First-principles data

(10-11) Mg2B surface [R3m], Mg-terminated, with Mg and Mg beneath and, on the other side, B-terminated, with B beneath
functional: r2SCAN
mean surface energy: 1.07 J/m²
mean tensile surface stress averaged over directions: 1.0 N/m

(001) Y15GdO24 surface [C2], YO2-terminated, with O, 2 Y, O, YO2, YO3 and 2 Y beneath and, on the other side, YO3-terminated, with GdY beneath
functional: r2SCAN
mean surface energy: 1.33 J/m²
filled surface states above valence top: 0.29 eV
empty surface states below conduction bottom: 0.76 eV
mean tensile surface stress averaged over directions: 0.3 N/m

Ni2HfGa [Fm-3m], (100) surface, ending in 2 Ni over HfGa and, on the other side, ending in HfGa over 2 Ni
functional: r2SCAN
mean surface energy: 2.28 J/m²
mean tensile surface stress averaged over directions: 3.4 N/m

(001) Bi2PdRhSr surface [P2_1/m], terminated by half a plane of Sr, with Bi beneath and, on the other side, terminated by half a plane of Sr, with Pd beneath
functional: r2SCAN+rVV10
mean surface energy: 1.02 J/m²
mean tensile surface stress averaged over directions: -0.2 N/m